Simulation summary

According to PBE, NaBiO2 (C2/c, #15) has a conventional cell volume of 257.2 Å³ and a number of formula units Z of 4.
At the r2SCAN level, Ba3Sr2In2 (R-3m) shows a conventional cell volume (hexagonal axes) of 906.4 Å³ and a number of formula units Z of 3.
According to r2SCAN+rVV10, ThSc2Co (Cmcm, #63) has a conventional cell volume (16 atoms) of 354.7 Å³ and a volume per atom of 22.17 Å³.
At the SG4 level, W3Ta4Mo5 (Imm2) shows a conventional cell volume of 387.0 Å³ and a number of formula units Z of 2.
According to r2SCAN, K4Ag6BaF24 (I4, #79) has a conventional cell volume (Z = 2) of 1220 Å³ and a volume per atom of 17.43 Å³.
At the r2SCAN+rVV10 level, Rb2SiS3 (C2/m) shows a conventional cell volume (24 atoms) of 696.5 Å³.
At the PBEsol level, Mo (Im-3m) shows a conventional cell volume (2 atoms) of 30.73 Å³.
At the r2SCAN+rVV10 level, KZn4As3 (R3m, #160) shows a conventional cell volume (hexagonal axes, Z = 3) of 520.3 Å³ and a volume per atom of 21.68 Å³.
According to r2SCAN+U, LiVOF3 (P21, #4) has a conventional cell volume of 139.3 Å³ and a number of formula units Z of 2.
According to PBEsol, Hf2SnGeO8 (Cmmm, #65) has a conventional cell volume of 278.2 Å³ and a number of formula units Z of 2.
At the r2SCAN level, Y3In4Ge (I4/mcm) shows a conventional cell volume (32 atoms) of 796.2 Å³.
At the HISS level, Ru7Rh2Ni (P3m1, #156) shows a conventional cell volume (Z = 1) of 128.8 Å³.
According to rigid-ion Morse (force field), hexacelsian (barium aluminum silicate) (P-3, #147) has a conventional cell volume of 186.2 Å³ and a number of atoms in the cell of 13.
According to r2SCAN+rVV10, CsCd2Cl5 (Cmcm, #63) has a conventional cell volume of 880.6 Å³ and a number of formula units Z of 4.
At the r2SCAN level, ThFeCo2Ni2 (Cmmm, #65) shows a conventional cell volume of 171.0 Å³ and a number of formula units Z of 2.
At the PBE level, barium tin tetrafluoride (BaSnF4) (R-3m, #166) shows a conventional cell volume (hexagonal axes) of 343.6 Å³, a number of atoms in the cell of 18 and a volume per atom of 19.09 Å³.
At the rev-vdW-DF2 level, Pb2W2S3Se5 (P3m1) shows a conventional cell volume of 272.0 Å³, a number of formula units Z of 1 and a volume per atom of 22.66 Å³.
According to r2SCAN, LiYSiO4 (P21/c, #14) has a conventional cell volume (28 atoms) of 331.8 Å³ and a volume per atom of 11.85 Å³.
At the PBEsol level, BaSrRuO4 (I4mm, #107) shows a conventional cell volume of 201.9 Å³ and a number of formula units Z of 2.
At the r2SCAN+rVV10 level, SnReSe4 (P2/m, #10) shows a conventional cell volume (6 atoms) of 141.8 Å³ and a volume per atom of 23.63 Å³.
At the r2SCAN+SOC level, ZrCu5P (P4/mmm) shows a conventional cell volume (7 atoms) of 99.88 Å³ and a volume per atom of 14.27 Å³.
At the PBE level, ZrSi5C5Sn (P3, #143) shows a conventional cell volume (12 atoms) of 153.3 Å³.
At the rVV10 level, Nb2Sn3S7Se3 (Cm, #8) shows a conventional cell volume (Z = 2) of 733.1 Å³ and a volume per atom of 24.44 Å³.
According to PBE, Nb3V2N5 (R-3m, #166) has a conventional cell volume (hexagonal axes) of 299.9 Å³, a number of atoms in the cell of 30 and a volume per atom of 9.998 Å³.